DFT results

[r2SCAN meta-GGA] trigonal Li₁₅Cu₈Sn₆ [P3̄]: E_compound − E_competing phases = 53 meV/atom, DOS(E_F) = 0.27 per eV per atom
[r2SCAN+rVV10] orthorhombic Lu₃Ni₃Pb₂ [Cmcm]: E_compound − E_competing phases = 33 meV/atom, DOS(E_F) = 0.56 per eV per atom
[r2SCAN+D4] C7H8S2 [P1]: E_compound − E_competing phases = 141 meV/atom
[r2SCAN meta-GGA] tetragonal MnGaSi [P4/nmm]: E_compound − E_competing phases = 50 meV/atom, DOS(E_F) = 0.31 per eV per atom
[r2SCAN meta-GGA] KGa2 [Imma]: E_compound − E_competing phases = 99 meV/atom
[r2SCAN meta-GGA] orthorhombic thallium niobate [Ima2]: E_compound − E_competing phases = -35 meV/atom
[r2SCAN+rVV10] triclinic NaSn₂F₅ [P1̄]: E_compound − E_competing phases = 25 meV/atom
[r2SCAN+U] AgVF7 [Imma]: E_compound − E_competing phases = 21 meV/atom
[r2SCAN+rVV10] tetragonal Cs₂AgAsCl₆ [P4mm]: E_compound − E_competing phases = 15 meV/atom
[r2SCAN meta-GGA] tetragonal K₂ZnSnSe₄ [I4̄]: E_compound − E_competing phases = 12 meV/atom
[r2SCAN meta-GGA] monoclinic Cs₅TaCu₂P₄ [P2₁/c]: E_compound − E_competing phases = 32 meV/atom
[r2SCAN+rVV10] monoclinic Bi₂PtO₂Br₄ [C2/m]: E_compound − E_competing phases = 39 meV/atom
[r2SCAN meta-GGA] trigonal SnSbTe [P3̄m1]: E_compound − E_competing phases = 3 meV/atom, DOS(E_F) = 0.02 per eV per atom
[DFT (PBE)] CeIr2ZnSi [P4/nmm]: E_compound − E_competing phases = -35 meV/atom
[r2SCAN+rVV10] monoclinic K₃BP₂ [C2/c]: E_compound − E_competing phases = -90 meV/atom
[r2SCAN meta-GGA] La2NI2Br [Ibam]: E_compound − E_competing phases = 8 meV/atom
[r2SCAN meta-GGA] tetragonal Rb₂B₁₁C [P4mm]: E_compound − E_competing phases = 14 meV/atom, cohesive energy per atom = 5.56 eV atom⁻¹
[r2SCAN meta-GGA] cubic NiCd₄ [Im3̄m]: E_compound − E_competing phases = 17 meV/atom, DOS(E_F) = 0.31 per eV per atom
[r2SCAN meta-GGA] Rb2KSc(BO3)2 [P-3m1]: E_compound − E_competing phases = 6 meV/atom
[DFT (PBE)] tetragonal Li₂EuSiO₄ [I4̄2m]: E_compound − E_competing phases = 5 meV/atom
[r2SCAN+rVV10] orthorhombic Y₃AsTe₂Cl₂ [Cmmm]: E_compound − E_competing phases = 45 meV/atom
[r2SCAN meta-GGA] monoclinic Mg₂ScRuO₆ [Pc]: E_compound − E_competing phases = 38 meV/atom
[r2SCAN meta-GGA] orthorhombic Pa₃Co₄Ni₂Ga₅ [Immm]: E_compound − E_competing phases = 142 meV/atom, DOS(E_F) = 0.73 per eV per atom
[r2SCAN+U] RbBiV2O6 [P4/mmm]: E_compound − E_competing phases = 58 meV/atom
[r2SCAN meta-GGA] orthorhombic RbInH₂ [Cmcm]: E_compound − E_competing phases = -41 meV/atom
[r2SCAN meta-GGA] monoclinic NaCr₅S₈ [P2/m]: E_compound − E_competing phases = 12 meV/atom
[r2SCAN+rVV10] monoclinic BiSbPoS₂ [P2₁/c]: E_compound − E_competing phases = 52 meV/atom
[PBE0] monoclinic PbSbF₅ [Cm]: E_compound − E_competing phases = 44 meV/atom
[r2SCAN meta-GGA] orthorhombic beryllium diboride [Cmcm]: E_compound − E_competing phases = -41 meV/atom, DOS(E_F) = 0.08 per eV per atom
[r2SCAN+rVV10] tetragonal Cs₄CdBi₂ [P4₂/mnm]: E_compound − E_competing phases = 46 meV/atom
[r2SCAN+rVV10] hexagonal Rh₃InPb₂ [P6̄m2]: E_compound − E_competing phases = 34 meV/atom, DOS(E_F) = 0.48 per eV per atom
[r2SCAN meta-GGA] Li3VO4 [P63mc]: E_compound − E_competing phases = -149 meV/atom